First-principles data

formula & space group & case & theory & result \\
\hline
Cd6ZnSe7 & R3m & - & PBEsol & C13 37.81 GPa; C33 88.06 GPa; C44 14.19 GPa; Hill-averaged Poisson ratio 0.360; longitudinal sound speed in the polycrystalline material 3.652 km/s; polycrystalline shear wave velocity 1.707 km/s \\
MoRh6In & P4/mmm & - & r²SCAN & ρλ figure of merit along the worst transport axis 17.9 ×10⁻¹⁶ Ω m² \\
BiMg2BaSb & P3m1 & - & r²SCAN and r²SCAN+rVV10 & largest linear electro-optic coefficient 0.59 pm/V; max. electro-optic FOM (n³r) 17.5 pm/V; max. EO figure of merit n³r/ε_r (ε_r parallel to the field) 1.08 pm/V \\
tetragonal platinum(II) oxide & - & - & HSE06 + SOC & electron effective mass along the lightest direction 0.86 m0; largest principal electron effective mass 1.2 m0; density-of-states mass of conduction electrons 3.1 m0; effective DOS N_c (T = 300 K) 1.4e+20 cm⁻³; hole mass 0.39 m0; smallest principal hole effective mass 0.28 m0 \\
Ga2Pd4YLa & P-6m2 & - & r²SCAN & volume 19.6 Å^3/atom \\
Pd5Ru7As36 & P-3 & - & r²SCAN & volumetric mass density 6.98 g cm⁻³; energy above the convex hull of competing phases 20 meV/atom; E_coh per atom 3.80 eV per atom; D(E_F) 0.27 per eV per atom \\
Ga5InSb4As2 & P1 & - & r²SCAN & lattice parameter a 4.279 Å; b lattice parameter 8.561 Å; lattice parameter c 9.558 Å; volumetric mass density 5.499 g cm⁻³; average distance from each atom to its closest neighbor 2.561 Å; mean In–neighbor distance (4 nearest neighbors) 2.738 Å \\
GaNi4La2Sb3 & P-4m2 & 121Sb nuclear gamma resonance (NGR) spectrum & r²SCAN & site-averaged isomer shift δ_IS (rel. to InSb) 2.09 mm/s \\